{"formula": "intermetallic Sr4Pd5Zn3", "sg": "P-6m2", "xc": "r²SCAN", "E_above_hull [meV/atom]": 58, "atomization energy per atom [eV/atom]": 3.24, "D(E_F) [per eV per atom]": 0.43, "Sommerfeld constant without mass enhancement [mJ/(mol K²)]": 12.1, "ρ_calc [g/cm³]": 6.26}
{"formula": "Cu3Ag", "sg": "P21/m", "xc": "r²SCAN", "E_above_hull [meV/atom]": 93, "atomization energy per atom [eV/atom]": 3.54, "D(E_F) [per eV per atom]": 0.28, "Sommerfeld constant without mass enhancement [mJ/(mol K²)]": 2.60, "ρ_calc [g/cm³]": 9.54}
{"formula": "ScFe6Ge6", "sg": "Cmcm", "xc": "r²SCAN", "E_above_hull [meV/atom]": 0.0, "atomization energy per atom [eV/atom]": 4.46, "D(E_F) [per eV per atom]": 0.38, "Sommerfeld constant without mass enhancement [mJ/(mol K²)]": 11.6, "ρ_calc [g/cm³]": 7.53}
{"formula": "intermetallic CaRh4Ga8", "sg": "I4/mmm", "xc": "r²SCAN", "E_above_hull [meV/atom]": 66, "atomization energy per atom [eV/atom]": 4.17, "D(E_F) [per eV per atom]": 0.32, "Sommerfeld constant without mass enhancement [mJ/(mol K²)]": 9.9, "ρ_calc [g/cm³]": 8.19}
{"formula": "intermetallic VPdPt", "sg": "Imm2", "xc": "r²SCAN", "E_above_hull [meV/atom]": 12, "atomization energy per atom [eV/atom]": 5.30, "D(E_F) [per eV per atom]": 0.57, "Sommerfeld constant without mass enhancement [mJ/(mol K²)]": 4.02, "ρ_calc [g/cm³]": 13.49, "heat of formation with spin-orbit effects included [eV/atom]": -0.478}
{"formula": "intermetallic Sr2Pd3PtAl4", "sg": "P-4m2", "xc": "r²SCAN", "E_above_hull [meV/atom]": 37, "atomization energy per atom [eV/atom]": 4.43, "D(E_F) [per eV per atom]": 0.49, "Sommerfeld constant without mass enhancement [mJ/(mol K²)]": 11.7, "ρ_calc [g/cm³]": 6.62, "heat of formation with spin-orbit effects included [eV/atom]": -0.824}
{"formula": "intermetallic La2CuAl2", "sg": "C2/m", "xc": "r²SCAN", "E_above_hull [meV/atom]": 49, "atomization energy per atom [eV/atom]": 4.16, "D(E_F) [per eV per atom]": 0.72, "Sommerfeld constant without mass enhancement [mJ/(mol K²)]": 8.50, "ρ_calc [g/cm³]": 5.51}
{"formula": "intermetallic Fe3Pt12Al", "sg": "P4/mmm", "xc": "r²SCAN", "E_above_hull [meV/atom]": 3, "atomization energy per atom [eV/atom]": 5.76, "D(E_F) [per eV per atom]": 0.69, "Sommerfeld constant without mass enhancement [mJ/(mol K²)]": 26.1, "ρ_calc [g/cm³]": 17.94, "heat of formation with spin-orbit effects included [eV/atom]": -0.382}